## Bi$_{2}$CaO$_{6}$Tc (P2$_{1}$/c)
r2SCAN shifted to the HSE06 gap results
refractive index at long wavelengths: 2.41
electronic permittivity: 5.80
refractive index at 589 nm: 2.53
birefringence at long wavelengths: 0.045
birefringence at 589 nm: 0.050
Abbe number: 13

## Ga$_{5}$InSn (P4/mmm)
r2SCAN results
electrons per atom (filled shells, In 5s): 1.1
band centre from the Fermi level (filled shells, In 5s): -4.96 eV
electrons per atom (filled shells, In 5p): 1.7
band centre from the Fermi level (filled shells, In 5p): -4.66 eV
electrons per atom (filled shells, Ga 4s): 1.3
band centre from the Fermi level (filled shells, Ga 4s): -5.33 eV

## monoclinic (NH4)2SrFe(CN)6 (P21/c, no. 14), electron transport
r2SCAN+SOC results
remark: The electrons are so heavy that they may hop rather than move in bands, which the calculation assumes
Seebeck coefficient at 300 K (doping 1e+18 per cm³): -724 μV/K
Seebeck coefficient at 300 K (doping 1e+19 per cm³): -526 μV/K
Seebeck coefficient at 300 K (doping 1e+20 per cm³): -327 μV/K
Seebeck coefficient at 300 K (doping 1e+21 per cm³): -126 μV/K

## Be$_{4}$CdTe$_{8}$Zn$_{3}$ (P3m1), neutral vacancy on the Be sublattice ($\mathrm{V_{Be}}$) (site 2 of 4), 48-atom cell
r2SCAN results
remark: doubtful: the moment doesn't fit the electron count, so bands are partly filled on this k-mesh
calculated widest gap near the Fermi level: 1.524 eV
calculated gap between filled and empty levels: 0.000 eV

## Ga$_{3}$InP$_{4}$ (Pm), at 6 GPa
PET-OMat-S (machine-learned potential) results
lowest optical phonon at the zone centre (negative if imaginary): 43.07 cm⁻¹

## C$_{24}$H$_{16}$Cl$_{2}$Cu$_{2}$N$_{2}$O$_{2}$ (P$\bar{1}$)
r2SCAN+rVV10 results
electrons per atom (filled shells, N 2p): 3.4
band centre from the valence band top (filled shells, N 2p): -6.14 eV
electrons per atom (filled shells, H 1s): 0.7
band centre from the valence band top (filled shells, H 1s): -7.17 eV
electrons per atom (filled shells, Cu 3d): 9.8
band centre from the valence band top (filled shells, Cu 3d): -1.01 eV

## Mo$_{3}$W (Pm$\bar{3}$n)
r2SCAN results
unscreened plasma energy of free electrons: 4.71 eV
lowest plasmon: 10.97 eV
plasmonic quality −ε1/ε2 at 633 nm: 0.27
sunlight absorbed by an opaque piece: 31 %
daylight through a 10 nm film: 13 %
mean interband ε2 from 800 to 2500 nm: 76

## Al$_{2}$NbRh$_{3}$ (P4/mmm)
r2SCAN results
permittivity at 633 nm (ε1): 3.4
permittivity at 633 nm (ε2): 22

## FeNi$_{2}$ (Pmma), (012)-oriented surface
RPBE results
adsorption energy of O by RPBE: -0.25 eV

## F$_{6}$KP (R$\bar{3}$)
PBEsol results
remark: doubtful: two programs disagree under PBEsol
static dielectric constant: 6.9

## AuGeTe (P1)
r2SCAN+rVV10 results
mean Bader basin volume (Au): 27.6 Å³
mean Bader basin volume (Ge): 19.8 Å³
mean Bader basin volume (Te): 32.6 Å³

## FePd12Sn3 (P4/mmm)
r2SCAN results
remark: the magnetic order is undecided
net magnetic moment: 0.30 μB per atom

## CFSr (C2/m), negative charge carriers (e⁻)
HSE06+SOC results
highest power factor over relaxation time (300 K): 10 ×10¹⁰ W/(m K² s)
highest power factor over relaxation time (600 K): 31 ×10¹⁰ W/(m K² s)
highest power factor over relaxation time (900 K): 55 ×10¹⁰ W/(m K² s)

## F$_{6}$NaW (P$\bar{1}$)
r2SCAN+U+rVV10 results
nearest neighbours (W–F): 1.88 Å
nearest neighbours (Na–F): 2.23 Å

## GeHfRhRu (I$\bar{4}$m2)
r2SCAN results
interband ε2 (0.5 eV): 4.2
interband ε2 (0.75 eV): 3.5
interband ε2 (1 eV): 5.4
interband ε2 (1.25 eV): 11
interband ε2 (1.5 eV): 13
interband ε2 (2 eV): 18

## chalcopyrite AgGaSe$_{2}$ (I$\bar{4}$2d)
PBE+D3 results
calculated least direct gap: 0.32 eV
measured: band gap 1.8 eV (chalcopyrite, 298 K)

## F$_{2}$Hg (Pnma), +1% uniaxial strain along [100]
HSE06 results
lowest optical phonon at the zone centre (negative if imaginary): 32.94 cm⁻¹

## AlCuTe$_{2}$ (I$\bar{4}$2d), (110)-oriented surface
HSE06, as a correction to r2SCAN+rVV10 results
surface ionisation energy by HSE06: 5.42 eV
surface electron affinity by HSE06 at the most stable face: 3.16 eV

## SrLaSeS (R3m)
r2SCAN+rVV10 results
interband ε2 (0.5 eV): 4.6
interband ε2 (0.75 eV): 8.9
interband ε2 (1 eV): 3.8
interband ε2 (1.25 eV): 1.6
interband ε2 (1.5 eV): 1.1
interband ε2 (2 eV): 2.4

## InSb (Cmcm)
r2SCAN-L results
density of states within about 0.4 eV of the Fermi level: 0.403 states/eV per atom

## Tl2HgPaBr6 (P1)
r2SCAN+rVV10 results
sizes of spin moments (with spin-orbit coupling, Pa): 0.88 μB
net spin moment (with spin-orbit coupling): 0.93 μB per formula unit

## C$_{14}$H$_{12}$O$_{4}$S$_{8}$ (P$\bar{1}$)
r2SCAN+rVV10 results
energy above hull: 308 meV/atom
cohesive energy: 4.59 eV/atom
density: 1.84 g/cm³

## Br$_{8}$In$_{2}$Sn$_{3}$ (C2/m)
r2SCAN+rVV10 results
electron mass (at 23° from [101]): 0.27 m_e
electron mass (along b): 0.61 m_e
electron mass (at 8° from [10−1]): 0.81 m_e

## Cu$_{2}$Sr (I4$_{1}$/amd)
r2SCAN results
states at the Fermi level per eV per atom of its element (Sr 4d): 0.52
states at the Fermi level per eV per atom of its element (Cu 3d): 0.067

## Rb3AlP2 (Ibam)
r2SCAN+rVV10 results
hole mass (along a): 0.66 m_e
hole mass (along c): 0.71 m_e
hole mass (along b): 6.0 m_e

## GeMn$_{2}$Ni$_{5}$ (Pbam)
r2SCAN results
mean Bader basin volume (Mn): 10.2 Å³
mean Bader basin volume (Ni): 11.8 Å³
mean Bader basin volume (Ge): 13.7 Å³

## F$_{8}$Ge$_{2}$Hf (C2/m), hole carriers
r2SCAN+SOC results
highest power factor over relaxation time (300 K): 21 ×10¹⁰ W/(m K² s)
highest power factor over relaxation time (600 K): 28 ×10¹⁰ W/(m K² s)
highest power factor over relaxation time (900 K): 28 ×10¹⁰ W/(m K² s)

## WMoS4 (Amm2), interstitial H
r2SCAN+rVV10 with HSE06 band edges results
unpaired electrons (charge +1): 0.00
unpaired electrons (charge 0): 1
unpaired electrons (charge -1): 0.00

## Ni$_{3}$O$_{6}$Pd (R3), at 300 K
r2SCAN+U results
lattice thermal conductivity (a): 21 W/(m K)
lattice thermal conductivity (b): 21 W/(m K)
lattice thermal conductivity (c): 18 W/(m K)

## CaCe$_{2}$Pb$_{3}$Pt$_{2}$Rh (Amm2)
r2SCAN results
field gradient Vzz (Rh): 8.36 ×10²¹ V/m²

## Cu$_{4}$Ti$_{2}$Zn$_{3}$ (P$\bar{3}$m1)
r2SCAN results
mean Bader basin volume (Ti): 10.3 Å³
mean Bader basin volume (Cu): 14.3 Å³
mean Bader basin volume (Zn): 13.7 Å³

## B$_{3}$CoLaO$_{7}$ (Cmme)
r2SCAN+U results
elastic constant (C11): 369 GPa
elastic constant (C12): 133 GPa
elastic constant (C13): 96.4 GPa
elastic constant (C22): 438 GPa
elastic constant (C23): 109 GPa
elastic constant (C33): 366 GPa